Computed values

Within r2SCAN meta-GGA, Ti5MoAl2 (space group I4/mmm) is found to have a shear modulus of 63.3 GPa, a Young's modulus of 163 GPa, a Poisson ratio of 0.29, a density of 4.92 g/cm³, a hydrostatic bulk modulus of 129 GPa and a universal anisotropy index of 0.21.
Within DFT (PBEsol), tetragonal LuAg2GaS4 (space group I-4) is found to have a lowest optical phonon at the zone centre (negative if imaginary) of 27.32 cm⁻¹, a mean electronic relative permittivity of 6.649 and a long-wavelength refractive index (mean over directions) of 2.579.